Simulation summary

r2SCAN+U+rVV10 gives lithium manganese oxide (space group Imma, orthorhombic) a net magnetic moment μ of 0.43 μB per atom.
r2SCAN+rVV10 gives palladium silver phosphide (Pd₅AgP) (space group P4/mmm, tetragonal) a net magnetic moment μ of 0.00 μB per atom.
PBE gives vanadium pentasulfide (space group Cmmm, orthorhombic) (external pressure of 1 GPa) a net magnetic moment μ of 0.12 μB per atom.
r2SCAN+rVV10 predicts that silver zirconium bromide (Ag₂ZrBr₆) (space group P-31c, trigonal) has a net magnetic moment μ of 0.00 μB per atom.
r2SCAN predicts that lithium magnesium nitride (Li₄MgN₂) (space group I4₁/amd, tetragonal) has a net magnetic moment μ of 0.00 μB per atom.
r2SCAN+U gives lithium nickel scandium oxide (LiNi₂ScO₄) (space group Cmmm, orthorhombic) a net magnetic moment μ of 0.00 μB per atom.
r2SCAN gives rubidium chromium molybdenum oxide (RbCrMo₂O₈) (space group P-3m1, trigonal) a net magnetic moment μ of 0.00 μB per atom.
r2SCAN gives ThMn2Al2Si (space group Cmmm) (remark: the magnetic order is undecided) a net magnetic moment μ of 1.01 μB per atom.
PBE gives lutetium plutonium boride (Lu₃Pu₂B₄) (space group P-3m1, trigonal) a net magnetic moment μ of 0.00 μB per atom.
HSE06 gives Rb₂InSbO₃ (space group R3m, rhombohedral) a net magnetic moment μ of 0.00 μB per atom.
r2SCAN+rVV10 gives boron oxyfluoride (space group P3m1, trigonal) a net magnetic moment μ of 0.00 μB per atom.
r2SCAN gives Tb₃Al₆C₆H₂ (space group R-3m, rhombohedral) (remark: 4f moments left out) a net magnetic moment μ of 0.00 μB per atom.